Simulation summary

CaGa₄ [I4/mmm] | r2SCAN meta-GGA | average Bader charge of Ca: 1.41 e | average Bader charge of Ga: -0.35 e